r²SCAN, harmonic run on perovskite KZnF3 (Pm-3m, #221), element: F finished: single-axis r.m.s. atomic displacement √⟨u²⟩ of F at T = 298 K (r2SCAN meta-GGA) = 0.123 Å